DFT results

Crystal	Space group	System	Method	Remark	Result
C16H20MnN2O18	P-1	-	r2SCAN+U+rVV10	-	site moments (Mn) 4.26 μB
Ba8Cu5AuZn2	Fmm2, no. 42	-	PET-OMAD-S (machine-learned potential)	doubtful: it relaxed to a cell whose proportions differ from the given one's by over 8%	shear modulus (Hill average) 9.51 GPa; Young's modulus (Hill average) 24.90 GPa; highest zone-centre vibration of the computed cell 153.0 cm⁻¹; Poisson's ratio (Hill average) 0.309; longitudinal speed of sound in a polycrystal 2.429 km/s; transverse speed of sound in a polycrystal 1.276 km/s
orthorhombic nickel monosilicide (111)/tetragonal germanium dioxide (100) interface	-	-	r2SCAN+rVV10	-	shortest distance across 1.69 Å; interface dipole -0.981 eV
Zr2Rh/H-terminated diamond (111) Schottky contact	-	-	DFT-r2SCAN	-	interface energy 0.76 J/m²
NbFeSb half-Heusler	-	-	DFT-r2SCAN	-	shear modulus 89 GPa; Young's modulus 229 GPa
LaRhAsF	P4/nmm	-	DFT-r2SCAN	-	field gradient Vzz (As) -6.99 ×10²¹ V/m²; field gradient's asymmetry (As) 0.00; quadrupole coupling size (As) 52.6 MHz; highest NQR line (As) 26.3 MHz; field gradient Vzz (F) 1.19 ×10²¹ V/m²; field gradient's asymmetry (F) 0.00
a-(Al2O3)0.466(Na2O)0.229(ZrO2)0.305	-	-	r2SCAN+rVV10	a learned potential made the glass	density 3.268 g/cm³; Young's modulus 96.888 GPa; mean coordination of the cations 4.811; mean bond length 2.039 Å; formation energy -3.099 eV/atom
Sn5O6(100)	P21/c, no. 14	outermost layer Sn, subsurface O, O, Sn and O, from the bulk band edges	r2SCAN+rVV10	-	surface electron affinity 3.25 eV
Ti75Al25 metallic glass (at.%)	-	-	DFT-r2SCAN	a learned potential made the glass; some cells are partly ordered; this method failed its lab check	total thermal conductivity at 300 K 4.33 W/(m K); electronic thermal conductivity at 300 K 3.49 W/(m K); vibrational thermal conductivity at 300 K 0.84 W/(m K)
K4PdO4	I4/m, no. 87	-	DFT-r2SCAN	-	quadrupole coupling size (O) 4.36 MHz; highest NQR line (O) 1.19 MHz
Nb2Co5GaB2	P4/mbm, no. 127	-	DFT-r2SCAN	-	electrons per atom (filled shells, Nb 4d) 4.2; band centre from the Fermi level (filled shells, Nb 4d) -3.02 eV; electrons per atom (filled shells, Co 3d) 7.8; band centre from the Fermi level (filled shells, Co 3d) -2.41 eV; electrons per atom (filled shells, Ga 4s) 1.1; band centre from the Fermi level (filled shells, Ga 4s) -7.63 eV
NbAl	I41/amd, no. 141	-	PBEsol+DMFT	-	largest lasting moment of a d shell in the paramagnet 0.062 μB; largest instantaneous moment of a d shell 1.745 μB; mass enhancement of the quasiparticles 1.115
Sr2CuGeSi2(111)	Fmmm, no. 69	-	DFT-r2SCAN	-	work function 3.04 eV
Ti2ZrMoS8	P2/m	-2.25% uniaxial strain along [100]	HSE12	-	largest spin moment on one atom 1.522 μB
KBa4Sb3O12	Im-3m, no. 229	-	DFT-r2SCAN	-	mean Bader basin volume (K) 13.7 Å³; mean Bader basin volume (Ba) 23.1 Å³; mean Bader basin volume (Sb) 9.3 Å³; mean Bader basin volume (O) 13.9 Å³
Ta3Ni	Pm-3n, no. 223	-	DFT-PBEsol	-	longitudinal speed of sound in a polycrystal 4.766 km/s; transverse speed of sound in a polycrystal 2.553 km/s; elastic Debye temperature 336.9 K